Calculated properties

Within r²SCAN, B8 barium oxide is found to have a magnetic moment of 0.00 μB per formula unit. Within r²SCAN, KB2H7 [C2] is found to have a magnetic moment of 0.00 μB per formula unit. Within GGA-PBEsol, WVMo2O8 [Pmmm, #47] is found to have a magnetic moment of 0.01 μB per formula unit. CoNi2Rh2IrPt4 [P4mm, #99] was studied in GGA-PBEsol (remark: the magnetic order is undecided), where its magnetic moment equals 0.00 μB per formula unit. CrRu2Ni9 [P4/mmm, #123] was studied in HSE06 (remark: another spin order may be lower), where its magnetic moment equals 16.60 μB per formula unit. Ca3PbSe4 [Pmmm] was studied in r²SCAN, where its magnetic moment equals 0.00 μB per formula unit. NpB12 (neptunium dodecaboride) [Fm-3m, #225] was studied in r²SCAN, where its magnetic moment equals 3.65 μB per formula unit. Within r²SCAN, Mo2I [P-3m1, #164] is found to have a magnetic moment of 0.00 μB per formula unit. Within r²SCAN, Ti4ON4 [I4/m] is found to have a magnetic moment of 0.00 μB per formula unit. Y2NiSi3 [P6/mmm] was studied in r²SCAN, where its magnetic moment equals 0.00 μB per formula unit. Within r²SCAN, RbKHfO2(O2) [P21/c, #14] is found to have a magnetic moment of 0.00 μB per formula unit. Within r²SCAN, Yb2Co12P7 [P-6, #174] is found to have a magnetic moment of 7.55 μB per formula unit. Mg2ZnTe3 [Cc, #9] was studied in HSE06, where its magnetic moment equals 0.00 μB per formula unit. LiHf2Zr3Ga3 [P63/mcm, #193] was studied in r²SCAN, where its magnetic moment equals 0.00 μB per formula unit. KNa2In2Bi3 [Cmcm, #63] was studied in r2SCAN+rVV10, where its magnetic moment equals 0.00 μB per formula unit. VAs2O7 [P21] was studied in r2SCAN+U, where its magnetic moment equals 0.00 μB per formula unit. Within HSE06, TmCsTe2 [R-3m] (remark: another spin order may be lower) is found to have a magnetic moment of 2.0 μB per formula unit. Th2SiI2 [P-3m1, #164] was studied in vdW-DF3-opt2, where its magnetic moment equals 0.00 μB per formula unit. Cr3Si (trichromium silicide) [Pm-3n, #223] was studied in r²SCAN, where its magnetic moment equals 0.00 μB per formula unit. Within PBE+U, α-Eu2GeS4 is found to have a magnetic moment of 14.0 μB per formula unit. Ge2SeS [P21/m] was studied in r2SCAN+D4, where its magnetic moment equals 0.00 μB per formula unit. Within HSE06, TiGeO4 [I41md] is found to have a magnetic moment of 0.00 μB per formula unit. Within r2SCAN+rVV10, Rb2CoO3 [Cmcm, #63] is found to have a magnetic moment of 0.00 μB per formula unit. Within r²SCAN, Ta5Ge3 [I4/mcm, #140] is found to have a magnetic moment of 0.00 μB per formula unit. Within r²SCAN, Co3GaSn2 [P6/mmm, #191] is found to have a magnetic moment of 0.00 μB per formula unit. Within r²SCAN, NaNpO2(BO3) [P63/mmc, #194] is found to have a magnetic moment of 0.00 μB per formula unit. ZnO (zinc oxide) [Cmcm, #63] was studied in r²SCAN, where its magnetic moment equals 0.00 μB per formula unit. Within LDA (VWN), YMoGe [P4/nmm, #129] is found to have a magnetic moment of 0.00 μB per formula unit. NbRu3Co2 [P-6m2, #187] was studied in rMS-RPBEl (remark: another spin order may be lower), where its magnetic moment equals 2.70 μB per formula unit. YCu3(OH)6Cl3 [P-3m1] was studied in r²SCAN, where its magnetic moment equals 0.00 μB per formula unit. FePd3Cu [C2/m, #12] was studied in GGA-PBEsol (remark: another spin order may be lower), where its magnetic moment equals 3.65 μB per formula unit. Within r2SCAN+rVV10, cubic cesium hexafluoroaluminate [Fm-3m, #225] is found to have a magnetic moment of 0.00 μB per formula unit.